Simulation summary

We ran r2SCAN on Bi2CrZr6 (P-62m) and found that its volumetric mass density is 8.22 g/cm³.
We ran PBEsol on Ca2GeSe3 (P-3m1) and found that its frequency of the lowest Γ-point optical mode (negative values denote imaginary frequencies) is 63.51 1/cm, its average ε_∞ is 8.891 and its isotropically averaged refractive index n(λ → ∞) is 2.982.